Calculated properties

KNa3Zr2Se6 in C2/m by r2SCAN+rVV10 shifted to the HSE06 gap -> theoretical blueshift of the absorption onset from the bandgap 0.26 eV, direct absorption edge (α = 10 μm⁻¹) 2.74 eV, 589 nm absorption coefficient due to k-conserving transitions 0.00 per μm, ideal PCE at 0.5 μm absorber thickness (direct transitions only) 10.4 %
BaBiBSe₄ in No. 11 by r2SCAN shifted to the HSE06 gap + spin-orbit coupling -> theoretical blueshift of the absorption onset from the bandgap 0.26 eV, direct absorption edge (α = 10 μm⁻¹) 1.94 eV, 589 nm absorption coefficient due to k-conserving transitions 23 per μm, ideal PCE at 0.5 μm absorber thickness (direct transitions only) 24.2 %
BaYAgTe2Se in Cmcm by r2SCAN+rVV10 shifted to the HSE06 gap -> theoretical blueshift of the absorption onset from the bandgap 0.50 eV, direct absorption edge (α = 10 μm⁻¹) 3.11 eV, 589 nm absorption coefficient due to k-conserving transitions 1.8 per μm, ideal PCE at 0.5 μm absorber thickness (direct transitions only) 14.9 %
Na₆MoAs₄ in No. 186 by r2SCAN+rVV10 shifted to the HSE06 gap -> theoretical blueshift of the absorption onset from the bandgap 0.04 eV, direct absorption edge (α = 10 μm⁻¹) 1.55 eV, 589 nm absorption coefficient due to k-conserving transitions 23 per μm, ideal PCE at 0.5 μm absorber thickness (direct transitions only) 32.3 %
Rb₃BiSb₂O₆ in No. 164 by r2SCAN shifted to the HSE06 gap -> theoretical blueshift of the absorption onset from the bandgap 0.02 eV, direct absorption edge (α = 10 μm⁻¹) 3.37 eV, 589 nm absorption coefficient due to k-conserving transitions 0.00 per μm, ideal PCE at 0.5 μm absorber thickness (direct transitions only) 13.2 %
Pb₃SnTe₄ in No. 31 by r2SCAN+rVV10 shifted to the HSE06 gap -> theoretical blueshift of the absorption onset from the bandgap 0.07 eV, direct absorption edge (α = 10 μm⁻¹) 1.48 eV, 589 nm absorption coefficient due to k-conserving transitions 34 per μm, ideal PCE at 0.5 μm absorber thickness (direct transitions only) 30.5 %
RbFeHfS3 in P-1 by r2SCAN shifted to the HSE06 gap -> theoretical blueshift of the absorption onset from the bandgap 0.08 eV, direct absorption edge (α = 10 μm⁻¹) 1.60 eV, 589 nm absorption coefficient due to k-conserving transitions 9.6 per μm, ideal PCE at 0.5 μm absorber thickness (direct transitions only) 25.8 %
Na₄Ca₂SiP₄ in No. 9 by r2SCAN shifted to the HSE06 gap -> theoretical blueshift of the absorption onset from the bandgap 0.29 eV, direct absorption edge (α = 10 μm⁻¹) 3.01 eV, 589 nm absorption coefficient due to k-conserving transitions 2.1 per μm, ideal PCE at 0.5 μm absorber thickness (direct transitions only) 20.9 %
SrRuTeO₆ in No. 149 by r2SCAN shifted to the HSE06 gap -> theoretical blueshift of the absorption onset from the bandgap 0.03 eV, direct absorption edge (α = 10 μm⁻¹) 2.01 eV, ideal PCE at 0.5 μm absorber thickness (direct transitions only) 21.1 %
LaPrBr₅ in No. 11 by r2SCAN+rVV10 shifted to the HSE06 gap (remark: 4f levels left out) -> theoretical blueshift of the absorption onset from the bandgap 0.18 eV, direct absorption edge (α = 10 μm⁻¹) 1.51 eV, 589 nm absorption coefficient due to k-conserving transitions 5.8 per μm, ideal PCE at 0.5 μm absorber thickness (direct transitions only) 25.6 %
Cs₃Sm₂AcTe₆ in No. 12 by r2SCAN+rVV10 shifted to the HSE06 gap (remark: 4f levels left out) -> theoretical blueshift of the absorption onset from the bandgap 0.59 eV, direct absorption edge (α = 10 μm⁻¹) 2.83 eV, 589 nm absorption coefficient due to k-conserving transitions 0.00 per μm, ideal PCE at 0.5 μm absorber thickness (direct transitions only) 7.0 %
C₈H₁₆Au₂N₈Ni in No. 12 by r2SCAN+rVV10 shifted to the HSE06 gap -> theoretical blueshift of the absorption onset from the bandgap 0.43 eV, direct absorption edge (α = 10 μm⁻¹) 3.52 eV, 589 nm absorption coefficient due to k-conserving transitions 0.00 per μm, ideal PCE at 0.5 μm absorber thickness (direct transitions only) 4.5 %
K₂Pd₃US₆ in No. 69 by r2SCAN shifted to the HSE06 gap -> theoretical blueshift of the absorption onset from the bandgap 0.21 eV, direct absorption edge (α = 10 μm⁻¹) 1.79 eV, 589 nm absorption coefficient due to k-conserving transitions 3.5 per μm, ideal PCE at 0.5 μm absorber thickness (direct transitions only) 21.8 %
AgHg₂AlSe₄ in No. 121 by r2SCAN+rVV10 shifted to the HSE06 gap -> theoretical blueshift of the absorption onset from the bandgap 0.07 eV, direct absorption edge (α = 10 μm⁻¹) 2.37 eV, 589 nm absorption coefficient due to k-conserving transitions 7.7 per μm, ideal PCE at 0.5 μm absorber thickness (direct transitions only) 29.4 %
Rb₃P₁₁ in No. 60 by r2SCAN+rVV10 shifted to the HSE06 gap -> theoretical blueshift of the absorption onset from the bandgap 0.15 eV, direct absorption edge (α = 10 μm⁻¹) 2.96 eV, 589 nm absorption coefficient due to k-conserving transitions 0.00 per μm, ideal PCE at 0.5 μm absorber thickness (direct transitions only) 7.8 %
Sr₂CuRh₃O₈ in No. 8 by r2SCAN shifted to the HSE06 gap -> theoretical blueshift of the absorption onset from the bandgap 0.09 eV, direct absorption edge (α = 10 μm⁻¹) 1.07 eV, 589 nm absorption coefficient due to k-conserving transitions 9.3 per μm, ideal PCE at 0.5 μm absorber thickness (direct transitions only) 28.2 %